formula	space group	functional	net magnetic moment [μB per formula unit]
CeCuGe	P63/mmc	r²SCAN	1.03
NbPtAl	P-62m, hexagonal	r²SCAN	0.00
AgCuZrS3	Pmma, orthorhombic	HSE	0.00
LiCaFe2F7	Imma, orthorhombic	PBE+U	0.00